{"compound": "ScIrAl2", "space_group": "Cmcm", "method": "r2SCAN", "colour CIELAB (L*)": 78, "colour CIELAB (a*)": 1, "colour CIELAB (b*)": 7, "colour CIELAB (C*)": 7}
{"compound": "Sc2Ni2Pd", "space_group": "P4/mbm", "method": "r2SCAN", "colour CIELAB (L*)": 81, "colour CIELAB (a*)": 0.00, "colour CIELAB (b*)": 7, "colour CIELAB (C*)": 7}